BaH2 (P-62m)
functional: PET-OMat-S (machine-learned potential)
cell volume (9 atoms): 167.2 Å³

BaCaYNbO6 (F-43m)
functional: DFT (PBE)
unit cell volume: 594.8 Å³
number of atoms in the cell: 40

Ti3MoCu2 (P4/mmm)
functional: PET-OMAD-S (machine-learned potential)
cell volume: 86.77 Å³
number of formula units Z: 1

Sr12SiGe3O4 (Pm)
functional: DFT (PBEsol)
unit cell volume: 503.6 Å³
number of formula units Z: 1
volume per atom: 25.18 Å³

Y4CI5 (C2/m)
functional: r2SCAN+D4
unit cell volume: 616.8 Å³
number of formula units Z: 2
volume per atom: 30.84 Å³

CdHg2C3N6 (C2/m)
functional: PET-OMat-S (machine-learned potential)
unit cell volume (Z = 2): 346.3 Å³
volume per atom: 14.43 Å³

Rb2BaGeTe4 (P213)
functional: r2SCAN+rVV10
volume of the conventional unit cell: 1289 Å³
number of atoms in the cell: 32
volume per atom: 40.27 Å³

CsK3Ag2Sb2 (Pm)
functional: DFT (r2SCAN)
unit cell volume (8 atoms): 291.8 Å³

Mg4Fe3O8 (Immm)
functional: r2SCAN+U
cell volume: 300.0 Å³
number of formula units Z: 2

HfWN (Cm)
functional: DFT (r2SCAN)
unit cell volume: 242.0 Å³
number of atoms in the cell: 18

NaPrSe2 (R-3m)
functional: DFT (r2SCAN)
unit cell volume (hexagonal axes, 12 atoms): 333.4 Å³

HfSnF6 (C2/m)
functional: r2SCAN+rVV10
cell volume V (Z = 4): 479.0 Å³
volume per atom: 14.97 Å³

InAl2P2Sb (P3m1)
functional: DFT (r2SCAN)
conventional cell volume (Z = 1): 149.0 Å³
volume per atom: 24.83 Å³

Mn3Ni4Al (Im-3m)
functional: DFT (r2SCAN)
unit-cell volume (Z = 2): 196.6 Å³
volume per atom: 12.29 Å³

RbBi (P4/mmm)
functional: PBE+D3
unit cell volume (Z = 1): 72.90 Å³
volume per atom: 36.45 Å³

Mn2NiAl (Pmma)
functional: DFT (PBE)
unit cell volume: 95.28 Å³
number of formula units Z: 2

KSrAs (P-62m)
functional: DFT (r2SCAN)
cell volume V (9 atoms): 290.4 Å³

HfTiMnRu (P4mm)
functional: PET-OMat-S (machine-learned potential)
unit-cell volume: 60.75 Å³
number of atoms in the cell: 4

Ti2N (P-3m1)
functional: DFT (r2SCAN)
unit cell volume (3 atoms): 37.03 Å³

CrSI (Pmmn)
functional: r2SCAN+rVV10
volume of the unit cell: 153.9 Å³
number of atoms in the cell: 6
volume per atom: 25.65 Å³

Ti2NiCd5 (I4/mmm)
functional: r2SCAN+rVV10
unit cell volume (16 atoms): 282.7 Å³

MnN2F2 (C2/m)
functional: r2SCAN+rVV10
unit cell volume (Z = 2): 145.1 Å³

CaAlSbO (P6_3mc)
functional: PET-MAD-S 1.6+D3(BJ) (machine-learned potential)
cell volume V (Z = 2): 167.6 Å³

Y2O2Te (I4/mmm)
functional: vdW-DF-cx
cell volume V (10 atoms): 187.0 Å³

BeF2 (I4/mcm)
functional: hybrid DFT (HSE06)
unit-cell volume: 163.0 Å³
number of formula units Z: 4

BiNi8CuSn2 (P3m1)
functional: DFT (r2SCAN)
cell volume V (Z = 1): 156.9 Å³

ZnAl2GeN4 (Pm)
functional: MACE-MPA-0+D3(BJ) (machine-learned potential)
volume of the unit cell: 89.37 Å³
number of atoms in the cell: 8

Sr3Pd3GaSn2 (Amm2)
functional: PET-OMAD-S (machine-learned potential)
unit cell volume (18 atoms): 412.9 Å³

NiCu2 (I4/mmm)
functional: PET-OMat-S (machine-learned potential)
cell volume: 68.20 Å³
number of atoms in the cell: 6
volume per atom: 11.37 Å³

Ti5MoCN5 (P3m1)
functional: DFT (r2SCAN)
unit-cell volume (Z = 1): 116.1 Å³
volume per atom: 9.672 Å³

BaAg2GaGe (P4/nmm)
functional: DFT (r2SCAN)
unit cell volume: 231.9 Å³
number of formula units Z: 2
volume per atom: 23.19 Å³

Li2MnNb3O8 (R3m)
functional: MACE-MPA-0 (machine-learned potential)
volume of the conventional unit cell (hexagonal axes, Z = 3): 508.8 Å³
volume per atom: 12.11 Å³